Simulation summary

DFT (r2SCAN) run on SrOsB (space group No. 129) finished: volume of the unit cell (Z = 2) = 144.7 Å³, volume per atom = 24.12 Å³
DFT (PBEsol) run on PtCu2Al3 (space group No. 164) finished: volume of the unit cell = 80.33 Å³, number of formula units Z = 1